{"compound": "LiB2C5N", "space_group": "Imm2, No. 44", "method": "r²SCAN", "volume of the conventional unit cell [Å³]": 339.8, "number of atoms in the cell": 36}
{"compound": "HfTiV2N4", "space_group": "P2/m, No. 10", "method": "GFN1-xTB (tight binding)", "remark": "doubtful: it relaxed to a cell whose proportions differ from the given one's by over 8%", "unit cell volume [Å³]": 68.63, "number of atoms in the cell": 8}
{"compound": "Ba2MgSn7", "space_group": "P-4m2, No. 115", "method": "r²SCAN", "cell volume V [Å³]": 326.8, "number of formula units Z": 1}
{"compound": "C24H10F24N10Rh2", "space_group": "P-1", "method": "rVV10", "unit cell volume (Z = 1) [Å³]": 842.5, "volume per atom [Å³]": 12.04}
{"compound": "TaFeB3", "space_group": "Cmcm, No. 63", "method": "r²SCAN", "unit cell volume (20 atoms) [Å³]": 175.0}
{"compound": "Y15AuSi16", "space_group": "Cmm2, No. 35", "method": "r²SCAN", "unit cell volume (Z = 2) [Å³]": 1379}
{"compound": "ZrSeS", "space_group": "P-3m1, No. 164", "method": "r²SCAN", "unit cell volume (6 atoms) [Å³]": 152.3}
{"compound": "AuPF2", "space_group": "I-42d, No. 122", "method": "r2SCAN+rVV10", "conventional cell volume [Å³]": 748.2, "number of atoms in the cell": 32, "volume per atom [Å³]": 23.38}
{"compound": "Tb3Be2Ge4", "space_group": "C2/m, No. 12", "method": "r²SCAN", "cell volume V (Z = 2) [Å³]": 335.5}
{"compound": "LiBC", "space_group": "F-43m, No. 216", "method": "PBE", "volume of the unit cell (12 atoms) [Å³]": 75.84}
{"compound": "MnZrSe3", "space_group": "Pnma, No. 62", "method": "r2SCAN+rVV10", "unit cell volume [Å³]": 462.8, "number of atoms in the cell": 20}
{"compound": "InGaP2", "space_group": "Cm, No. 8", "method": "PET-OMAD-S (machine-learned potential)", "cell volume [Å³]": 543.2, "number of formula units Z": 6, "volume per atom [Å³]": 22.63}
{"compound": "BaMgCu2P2", "space_group": "P-3m1, No. 164", "method": "r2SCAN+SOC", "cell volume V (6 atoms) [Å³]": 112.3}
{"compound": "SiCl4", "space_group": "I-42m, No. 121", "method": "r2SCAN+D3(BJ)", "volume of the conventional unit cell [Å³]": 283.5, "number of formula units Z": 2, "volume per atom [Å³]": 28.35}
{"compound": "Ta5W", "space_group": "P4/mmm, No. 123", "method": "SevenNet-l3i5 (machine-learned potential)", "unit-cell volume (Z = 1) [Å³]": 107.1, "volume per atom [Å³]": 17.85}
{"compound": "LiCaMg2", "space_group": "P4/mmm, No. 123", "method": "PBE+D3(BJ)", "unit-cell volume [Å³]": 97.32, "number of atoms in the cell": 4}